At the DFT (r2SCAN) level, CaLaNiAu [No. 38] shows an electrons per atom (filled shells, La 5d) of 2.4, a band centre from the Fermi level (filled shells, La 5d) of -2.00 eV, an electrons per atom (filled shells, La 4f) of 0.2, a band centre from the Fermi level (filled shells, La 4f) of -1.53 eV, an electrons per atom (filled shells, Ni 3d) of 9.0 and a band centre from the Fermi level (filled shells, Ni 3d) of -1.53 eV. According to DFT (r2SCAN), K2GeTeO6 [R3] has an electrons per atom (filled shells, Te 5s) of 0.8, a band centre from the valence band top (filled shells, Te 5s) of -8.97 eV, an electrons per atom (filled shells, Te 5p) of 1.3, a band centre from the valence band top (filled shells, Te 5p) of -4.55 eV, an electrons per atom (filled shells, O 2p) of 5.0 and a band centre from the valence band top (filled shells, O 2p) of -1.75 eV.